Within a learned potential (on structures that it relaxed and DFT didn't), SrTcO3 in Pnma (ion: H, by: interstitial, directions: 3) is found to have an Em (H_i, 3D, MLIP) of 0.49 eV.